First-principles data

According to r2SCAN, tetragonal La₈Ge₅Bi in I-4 has an elastic constant C16 of 2.8 GPa.